{"formula": "Gd3MoO7", "sg": "Pnma, No. 62", "xc": "r²SCAN+U", "Gd 5d electron count per atom (filled states)": 1.2, "normalized first moment of the occupied Gd 5d projected density of states about the VBM [eV]": -3.53, "Gd 4f electron count per atom (filled states)": 7.1, "normalized first moment of the occupied Gd 4f projected density of states about the VBM [eV]": -3.35, "Mo 4d electron count per atom (filled states)": 3.5, "normalized first moment of the occupied Mo 4d projected density of states about the VBM [eV]": -4.81}